Simulation summary

ordered In0.5Ga0.5N (R-3m, no. 166)
functional: PBE
unit-cell volume (hexagonal axes, 12 atoms): 136.7 Å³